Task: estimate the r²SCAN result for CeNiH<sub>4</sub> (#11).
Answer: atomisation energy per atom 3.52 eV atom⁻¹ and ρ<sub>calc</sub> 6.06 g/cm3

Q: What does r²SCAN+rVV10 give for Rb2PaSnSe4 (P2/m)?
A: The atomisation energy per atom is 4.17 eV atom⁻¹ and the ρ<sub>calc</sub> is 5.47 g/cm3.